DFT results

Compound	Symmetry	Case	Theory	Band gap of the bands used, in HSE06 with spin-orbit coupling [eV]
Tl3AsS3	R3m	temperature: 600, bands: hse06, carriers: electrons, doping: 19	r²SCAN's bands fitted to HSE06's (with spin-orbit coupling)	1.44
AuBa2P	Cmcm	-	r²SCAN's bands fitted to HSE06's (with spin-orbit coupling)	0.60
ZnMg4Se5	Cmc21	temperature: 900, bands: hse06, carriers: holes, doping: 19	r²SCAN's bands fitted to HSE06's (with spin-orbit coupling)	3.31
Ga6LiSi	R-3m	temperature: 900, bands: hse06, carriers: holes, doping: 19	r²SCAN's bands fitted to HSE06's (with spin-orbit coupling)	0.52
ScRhTe	F-43m	temperature: 600, bands: hse06, carriers: holes, doping: 19	r²SCAN's bands fitted to HSE06's (with spin-orbit coupling)	0.91
sulvanite-type NbCu3Te4	-	temperature: 900, bands: hse06, carriers: electrons, doping: 19	r²SCAN's bands fitted to HSE06's (with spin-orbit coupling)	1.46
SnCaN2	Fd-3m	temperature: 600, bands: hse06, carriers: holes, doping: 19	r²SCAN's bands fitted to HSE06's (with spin-orbit coupling)	2.75
ZrMgN2	I41/amd	-	r²SCAN's bands fitted to HSE06's (with spin-orbit coupling)	1.58
UBiBaKO7	Imma	temperature: 900, bands: hse06, carriers: electrons, doping: 19	r²SCAN's bands fitted to HSE06's (with spin-orbit coupling)	2.59
PtGeTe	P213	-	r²SCAN's bands fitted to HSE06's (with spin-orbit coupling)	0.51
In4CuAg3Te8	P-4	-	r²SCAN's bands fitted to HSE06's (with spin-orbit coupling)	0.77
K3Cd2SbO6	C2/m	temperature: 300, bands: hse06, carriers: electrons, doping: 19	r²SCAN's bands fitted to HSE06's (with spin-orbit coupling)	3.32
Ga4ZnFe2Ge	Pnnm	temperature: 600, bands: hse06, carriers: holes, doping: 19	r²SCAN's bands fitted to HSE06's (with spin-orbit coupling)	0.73
InAgGeSe4	I-4	-	r²SCAN's bands fitted to HSE06's (with spin-orbit coupling)	1.81